According to r²SCAN, trigonal Cs2Au5In8 (P-3m1) has a magnetic moment of 0.00 μ_B/atom. According to r²SCAN, Ta5Cr4Al (P4/mmm) has a magnetic moment of 0.00 μ_B/atom. According to r²SCAN, a hexagonal Zr2NiZn3(10-10) slab (P6_3/mmc) (film thickness 8.8 Å) has a magnetic moment of 0.30 μ_B/atom. At the AM05+U level, rhombohedral BiFeO3 (R-3c) shows a magnetic moment of 1.00 μ_B/atom. Experiment gives BiFeO3 (perovskite) a saturation moment per atom of 0.01 μB (in a saturating field, 5 K, weak ferromagnetism of canted antiferromagnet, epitaxial film, SQUID magnetometry). According to r2SCAN+rVV10, Th5RuSb3 (P63/mcm) has a magnetic moment of 0.00 μ_B/atom. At the r²SCAN level, KCu3Sn2O6 (C2/m) shows a magnetic moment of 0.00 μ_B/atom. At the HSE06 level, hexagonal Al12O17 (P6_3/mmc) shows a magnetic moment of 0.00 μ_B/atom. At the LDA level, NaCrSi2O6 (C2/c) (remark: in its own antiferromagnetic order) shows a magnetic moment of 0.00 μ_B/atom. At the r2SCAN+rVV10 level, monoclinic La2(CN2)3 (C2/m) shows a magnetic moment of 0.00 μ_B/atom. According to r2SCAN+U+rVV10, monoclinic RbKFeCl4 (P2_1) has a magnetic moment of 0.00 μ_B/atom. According to r2SCAN+rVV10, Cs3LiU2S6 (C2/m) has a magnetic moment of 0.33 μ_B/atom. According to r²SCAN, Sr2Y2Al3TaO12 (Pc) has a magnetic moment of 0.00 μ_B/atom.